compound	space group	functional	result
HgCeI6	P-31m, No. 162	r2SCAN+rVV10	nearest-neighbour Ce–I distance 3.03 angstrom; nearest-neighbour Hg–I distance 3.03 angstrom
K2Fr2OI2	I4/mmm, No. 139	r2SCAN+rVV10	nearest-neighbour K–O distance 2.74 angstrom; nearest-neighbour Fr–O distance 2.82 angstrom; nearest-neighbour K–I distance 3.64 angstrom
Cs2ZnCoO4	Fddd	r2SCAN+U	nearest-neighbour Co–O distance 1.82 angstrom; nearest-neighbour Zn–O distance 1.96 angstrom; nearest-neighbour Cs–O distance 3.23 angstrom
WNaBr6	C2/c, No. 15	r2SCAN+U+rVV10	nearest-neighbour W–Br distance 2.46 angstrom; nearest-neighbour Na–Br distance 3.11 angstrom